Computed values

- Ti3Co5 in Cmmm, #65, -0.5% uniaxial strain along [001]: PBEsol+DMFT electronic heat capacity coefficient 20.128 mJ/(mol K²)
- RhPS in P2_13, #198: PET-OMAD-S (machine-learned potential) lowest zone-centre optic mode frequency (negative when imaginary) 160.4 cm-1, isotropically averaged linear thermal expansion coefficient (TEC) at 300 K 6.169 10⁻⁶/K, average Grüneisen parameter at 300 K 1.305, heat capacity Cp at 300 K 63.27 J/(mol K), absolute entropy at 298.15 K 60.54 J/(mol K)
- Ti5Pd in P4/mmm, #123: PBEsol+DMFT electronic heat capacity coefficient 21.876 mJ/(mol K²)
- La6CuAu5 in Immm, #71: DFT-r2SCAN energy above hull (E_hull) 64 meV/atom, atomisation energy per atom 4.43 eV per atom, density of states at the Fermi level 0.83 per eV per atom, bare linear specific-heat coefficient γb 23.6 mJ/(mol K²), D_calc 9.83 g cm⁻³, formation energy per atom including spin-orbit coupling -0.729 eV per atom
- Na3CeTi2Se6 in C2/m: DFT-r2SCAN energy above hull (E_hull) 38 meV/atom, atomisation energy per atom 4.20 eV per atom, density of states at the Fermi level 0.27 per eV per atom, bare linear specific-heat coefficient γb 7.7 mJ/(mol K²), D_calc 4.54 g cm⁻³
- FePSe4 in C2/m, #12: PBEsol+DMFT electronic heat capacity coefficient 55.518 mJ/(mol K²)
- TaFeCoGa in F-43m, #216: PBEsol+DMFT electronic heat capacity coefficient 22.696 mJ/(mol K²)
- BaCu3Te3 in P6_3/m, #176: r2SCAN+rVV10 energy above hull (E_hull) 72 meV/atom, atomisation energy per atom 3.75 eV per atom, density of states at the Fermi level 0.50 per eV per atom, bare linear specific-heat coefficient γb 8.33 mJ/(mol K²), D_calc 6.11 g cm⁻³, formation energy per atom including spin-orbit coupling -0.582 eV per atom